{"compound": "mercury(II) sulfide (HgS)", "space_group": "P42/mnm", "method": "PET-OMat-S (machine-learned potential)", "cell volume V [Å³]": 227.3, "number of formula units Z": 4}